DFT results

Q: What does r2SCAN+rVV10 give for RuV2WO10 [Pmn21]?
A: The unit cell volume (Z = 2) is 427.6 Å³.

Q: What does PET-OMAD-S (machine-learned potential) give for Mg2ZnCd3SSe5 [P3m1]?
A: The unit cell volume is 311.2 Å³, the number of atoms in the cell is 12 and the volume per atom is 25.93 Å³.

Q: What does PBEsol give for HfCuGa [P-62m]?
A: The unit cell volume (9 atoms) is 139.8 Å³.

Q: What does r2SCAN give for Zr3Ru3SiP2 [P-62m]?
A: The unit cell volume is 138.7 Å³ and the number of formula units Z is 1.

Task: estimate the PBEsol result for Cs2AcLaSe3S [Pm].
Answer: unit cell volume 282.3 Å³ and number of atoms in the cell 8

Q: What does EAM (force field) give for Co4Al3Fe [P4/mmm]?
A: The unit cell volume is 101.0 Å³ and the number of atoms in the cell is 8.

Q: What does SG4 give for NiPdCu8In2 [Immm]?
A: The unit cell volume is 315.4 Å³, the number of atoms in the cell is 24 and the volume per atom is 13.14 Å³.

Task: estimate the WC result for HgMgS2 [P63mc].
Answer: unit cell volume 192.8 Å³, number of formula units Z 2 and volume per atom 24.10 Å³

Task: estimate the r2SCAN+rVV10 result for K2TlBiF6 [P21].
Answer: unit cell volume 379.4 Å³ and number of atoms in the cell 20

Task: estimate the AM05 result for GeSiN2O [Cm].
Answer: unit cell volume 129.9 Å³ and number of formula units Z 2

Q: What does PET-OMAD-S (machine-learned potential) give for GaAlAsSb [Pmm2]?
A: The unit cell volume is 205.1 Å³ and the number of formula units Z is 2.

Task: estimate the TM result for K2InBiBr6 [R3].
Answer: unit cell volume (hexagonal axes) 1128 Å³ and number of formula units Z 3

Task: estimate the PBEsol result for HgBiOSe [C2].
Answer: unit cell volume (Z = 4) 349.2 Å³ and volume per atom 21.83 Å³

Q: What does r2SCAN give for Ca4CoO5 [R-3m]?
A: The unit cell volume (hexagonal axes, Z = 6) is 766.8 Å³.

Q: What does WC give for Mo?
A: The unit cell volume is 30.78 Å³ and the number of atoms in the cell is 2.

Task: estimate the r2SCAN+rVV10 result for CrF2 [P21/c].
Answer: unit cell volume 76.68 Å³ and number of atoms in the cell 6

Q: What does r2SCAN+U+rVV10 give for Na2CdMnBr6 [R3]?
A: The unit cell volume (hexagonal axes) is 822.6 Å³ and the number of atoms in the cell is 30.

Task: estimate the PBEsol result for FeGaSi [F-43m].
Answer: unit cell volume 164.5 Å³, number of atoms in the cell 12 and volume per atom 13.71 Å³

Q: What does LDA give for HfGeO4 [I41/a]?
A: The unit cell volume (24 atoms) is 241.2 Å³.

Q: What does r2SCAN+rVV10 give for La2PtTe [R-3m]?
A: The unit cell volume (hexagonal axes, 12 atoms) is 369.1 Å³.

Q: What does PBEsol give for W2RuPt [P4/mmm]?
A: The unit cell volume is 58.98 Å³ and the number of formula units Z is 1.

Q: What does PET-OMat-S (machine-learned potential) give for KAlC2O6 [R-3]?
A: The unit cell volume (hexagonal axes, 30 atoms) is 356.2 Å³ and the volume per atom is 11.87 Å³.

Q: What does MACE-MPA-0 (machine-learned potential) give for Cu2CdSiS4 [Ama2]?
A: The unit cell volume (Z = 4) is 658.9 Å³.

Task: estimate the r2SCAN+D3(BJ) result for ordered HgSe0.125S0.125Te0.75 [Amm2].
Answer: unit cell volume 1054 Å³, number of atoms in the cell 32 and volume per atom 32.93 Å³

Task: estimate the MACE-MPA-0 (machine-learned potential) result for NbIr [P4/mmm].
Answer: unit cell volume (2 atoms) 32.43 Å³

Task: estimate the PBEsol result for Cu3Al [P63/mmc].
Answer: unit cell volume (8 atoms) 95.23 Å³

Q: What does PBE give for K2MnTiS4 [C2]?
A: The unit cell volume (Z = 2) is 452.3 Å³.

Task: estimate the r2SCAN+rVV10 result for Na2GeBrCl3 [Cm].
Answer: unit cell volume (14 atoms) 358.8 Å³

Q: What does r2SCAN+rVV10 give for YBr3 [C2/m]?
A: The unit cell volume is 550.9 Å³, the number of atoms in the cell is 16 and the volume per atom is 34.43 Å³.

Q: What does r2SCAN give for NiIrGe2 [Pmc21]?
A: The unit cell volume is 115.8 Å³ and the number of formula units Z is 2.

Task: estimate the AM05 result for TiRuCu [I4mm].
Answer: unit cell volume (Z = 2) 80.89 Å³

Q: What does PBEsol give for TiMnCrO6 [P312] (remark: not the ground state)?
A: The unit cell volume (Z = 1) is 85.12 Å³ and the volume per atom is 9.458 Å³.